Q: What does DFT-r2SCAN give for Cs2Li2GeO4 [P-1]?
A: The unit-cell volume is 301.3 Å³, the number of atoms in the cell is 18 and the volume per atom is 16.74 Å³.

Task: estimate the DFT (LDA) result for Cs5CuAs2 [R-3m].
Answer: volume of the unit cell (hexagonal axes) 841.2 Å³ and number of atoms in the cell 24

Task: estimate the r²SCAN+rVV10 result for C7H2Br2FN [P21/c].
Answer: volume of the unit cell (Z = 4) 746.2 Å³

Q: What does DFT-r2SCAN give for Hf3Au2 [P4/nmm]?
A: The unit cell volume is 199.6 Å³ and the number of atoms in the cell is 10.

Task: estimate the DFT-r2SCAN result for Sc2Mg5Zr [Amm2].
Answer: cell volume V 361.6 Å³ and number of atoms in the cell 16

Q: What does r²SCAN+rVV10 give for Hg3Ga2I2 [P2/m]?
A: The conventional cell volume is 221.5 Å³, the number of formula units Z is 1 and the volume per atom is 31.65 Å³.

Q: What does DFT-r2SCAN give for Hf2Al3Si2 [C2/m]?
A: The volume of the conventional unit cell (Z = 2) is 228.3 Å³ and the volume per atom is 16.31 Å³.

Task: estimate the DFT-PBEsol result for AgAu5AlSn [R3m].
Answer: unit cell volume (hexagonal axes, 24 atoms) 425.8 Å³

Q: What does SevenNet-0 (machine-learned potential) give for MoP [P63/mmc]?
A: The unit cell volume is 58.74 Å³, the number of formula units Z is 2 and the volume per atom is 14.68 Å³.

Q: What does DFT (LDA) give for Ag2CdSnSe2Te2 [C2]?
A: The unit-cell volume (Z = 2) is 470.4 Å³.

Q: What does PET-OMat-S (machine-learned potential) give for TiCrN2 [P4/mmm]?
A: The unit cell volume is 36.96 Å³ and the number of formula units Z is 1.

Q: What does DFT-r2SCAN give for La2RhZn3 [Pmm2]?
A: The unit cell volume is 135.1 Å³ and the number of formula units Z is 1.

Task: estimate the PET-OMat-S (machine-learned potential) result for RuPd3 [Pm-3m].
Answer: cell volume 59.49 Å³, number of formula units Z 1 and volume per atom 14.87 Å³

Q: What does PET-OMat-S (machine-learned potential) give for InB3P3As [Cm]?
A: The unit cell volume (Z = 2) is 249.0 Å³.

Task: estimate the r²SCAN+U result for Cs4NaPu3O12 [I4/m].
Answer: cell volume (40 atoms) 690.4 Å³ and volume per atom 17.26 Å³

Task: estimate the DFT-r2SCAN result for Heusler VCo2Al.
Answer: unit cell volume (16 atoms) 187.1 Å³ and volume per atom 11.70 Å³